Values from experiment

compound	Sommerfeld coefficient (experimental) [mJ/(mol K²)]
Zr0.84Hf0.16Zn2 (Fd-3m, cubic Laves, MgCu2 type, zero magnetic field)	38.1
UAs	53.2